YSc5Zn4 (space group P4/mmm) by r2SCAN meta-GGA → second-order elastic constant C11 107 GPa, second-order elastic constant C12 48.7 GPa, second-order elastic constant C13 50.5 GPa, second-order elastic constant C33 105 GPa, second-order elastic constant C44 59.5 GPa, second-order elastic constant C66 53.7 GPa
trigonal BaSr₂Bi₂ (space group No. 164) by r2SCAN+rVV10 → second-order elastic constant C11 48.2 GPa, second-order elastic constant C12 21.8 GPa, second-order elastic constant C13 21.5 GPa, second-order elastic constant C33 21.5 GPa, second-order elastic constant C44 21.4 GPa, second-order elastic constant C14 -1.3 GPa
zavaritskite (BiOF) (space group P4/nmm) by r2SCAN meta-GGA → second-order elastic constant C11 177 GPa, second-order elastic constant C12 76.3 GPa, second-order elastic constant C13 70.8 GPa, second-order elastic constant C33 131 GPa, second-order elastic constant C44 17.9 GPa, second-order elastic constant C66 59.3 GPa
monoclinic ordered CuAlSe₁.₅S₀.₅ (space group No. 5) by r2SCAN meta-GGA → second-order elastic constant C46 0.1 GPa
monoclinic V₃Zn₄ (space group No. 11) by r2SCAN meta-GGA → second-order elastic constant C46 12.0 GPa
Ba5Sm8Mn4O21 (space group I4/m) by r2SCAN+U → second-order elastic constant C11 200 GPa, second-order elastic constant C12 75.3 GPa, second-order elastic constant C13 69.6 GPa, second-order elastic constant C33 253 GPa, second-order elastic constant C44 46.0 GPa, second-order elastic constant C66 53.7 GPa
monoclinic Ca₄Au₅Zn₃ (space group No. 6) by r2SCAN meta-GGA → second-order elastic constant C44 25.8 GPa, second-order elastic constant C55 19.0 GPa, second-order elastic constant C66 20.8 GPa, second-order elastic constant C15 2.1 GPa, second-order elastic constant C25 0.2 GPa, second-order elastic constant C35 1.0 GPa
tetragonal Ti₂RhSn (space group No. 123) by r2SCAN meta-GGA → second-order elastic constant C11 180 GPa, second-order elastic constant C12 146 GPa, second-order elastic constant C13 118 GPa, second-order elastic constant C33 228 GPa, second-order elastic constant C44 82.2 GPa, second-order elastic constant C66 91.4 GPa
monoclinic Sr₂P₂O₇ (distrontium diphosphate) (space group No. 12) by r2SCAN meta-GGA (remark: elastically unstable) → second-order elastic constant C44 42.1 GPa, second-order elastic constant C55 55.4 GPa, second-order elastic constant C66 22.6 GPa, second-order elastic constant C15 -21.4 GPa, second-order elastic constant C25 29.0 GPa, second-order elastic constant C35 5.5 GPa
double perovskite Sr₂LuRuO₆ by r2SCAN meta-GGA → second-order elastic constant C11 248 GPa, second-order elastic constant C12 128 GPa, second-order elastic constant C13 99.5 GPa, second-order elastic constant C22 249 GPa, second-order elastic constant C23 81.5 GPa, second-order elastic constant C33 291 GPa
cubic CuTi₄S₈ (space group No. 216) by r2SCAN meta-GGA → second-order elastic constant C11 112 GPa, second-order elastic constant C12 56.2 GPa, second-order elastic constant C44 43.4 GPa
monoclinic YBiO₄ (space group No. 15) by r2SCAN meta-GGA → second-order elastic constant C11 262 GPa, second-order elastic constant C12 66.9 GPa, second-order elastic constant C13 146 GPa, second-order elastic constant C22 217 GPa, second-order elastic constant C23 83.3 GPa, second-order elastic constant C33 210 GPa
triclinic C₂₀H₁₈I₄N₄O₂ (space group No. 2) by r2SCAN+rVV10 → second-order elastic constant C11 130 GPa, second-order elastic constant C12 4.7 GPa, second-order elastic constant C13 12.1 GPa, second-order elastic constant C22 12.1 GPa, second-order elastic constant C23 10.2 GPa, second-order elastic constant C33 26.1 GPa
NiRh3Ga2 (space group P-3m1) by r2SCAN meta-GGA → second-order elastic constant C11 355 GPa, second-order elastic constant C12 162 GPa, second-order elastic constant C13 136 GPa, second-order elastic constant C33 381 GPa, second-order elastic constant C44 88.1 GPa, second-order elastic constant C14 -25.9 GPa
orthorhombic Y₂ZnS₄ (space group No. 62) by r2SCAN meta-GGA → second-order elastic constant C11 99.3 GPa, second-order elastic constant C12 50.9 GPa, second-order elastic constant C13 51.1 GPa, second-order elastic constant C22 109 GPa, second-order elastic constant C23 51.2 GPa, second-order elastic constant C33 120 GPa
Mg8RhGe2 (space group C2/m) by r2SCAN meta-GGA → second-order elastic constant C44 44.1 GPa, second-order elastic constant C55 18.3 GPa, second-order elastic constant C66 25.0 GPa, second-order elastic constant C15 -8.7 GPa, second-order elastic constant C25 1.3 GPa, second-order elastic constant C35 9.7 GPa
cubic ZrV₄Mo (space group No. 216) by r2SCAN meta-GGA → second-order elastic constant C11 205 GPa, second-order elastic constant C12 172 GPa, second-order elastic constant C44 30.2 GPa
ilmenite-type CuVO₃ (space group No. 148) by r2SCAN meta-GGA → second-order elastic constant C15 -10.0 GPa
ThCr2Si2-type SmCo₂Si₂ by r2SCAN meta-GGA → second-order elastic constant C11 279 GPa, second-order elastic constant C12 94.0 GPa, second-order elastic constant C13 99.6 GPa, second-order elastic constant C33 212 GPa, second-order elastic constant C44 125 GPa, second-order elastic constant C66 128 GPa
orthorhombic CaY₂Te₄ (space group No. 74) by r2SCAN+rVV10 → second-order elastic constant C44 19.2 GPa, second-order elastic constant C55 19.7 GPa, second-order elastic constant C66 32.7 GPa
PdCuZn4 (space group C2/m) by r2SCAN meta-GGA → second-order elastic constant C11 166 GPa, second-order elastic constant C12 126 GPa, second-order elastic constant C13 91.1 GPa, second-order elastic constant C22 134 GPa, second-order elastic constant C23 127 GPa, second-order elastic constant C33 170 GPa
orthorhombic TiVMn (space group No. 74) by r2SCAN meta-GGA → second-order elastic constant C44 67.6 GPa, second-order elastic constant C55 66.2 GPa, second-order elastic constant C66 67.4 GPa
triclinic Ca₄Ti₃SnSi₄O₂₀ (space group No. 2) by r2SCAN meta-GGA → second-order elastic constant C44 80.2 GPa, second-order elastic constant C55 72.1 GPa, second-order elastic constant C66 87.8 GPa, second-order elastic constant C14 3.0 GPa, second-order elastic constant C15 -36.9 GPa, second-order elastic constant C16 -44.7 GPa
orthorhombic NaBaZrF₇ (space group No. 62) by r2SCAN meta-GGA → second-order elastic constant C11 76.9 GPa, second-order elastic constant C12 41.9 GPa, second-order elastic constant C13 34.2 GPa, second-order elastic constant C22 116 GPa, second-order elastic constant C23 29.7 GPa, second-order elastic constant C33 80.2 GPa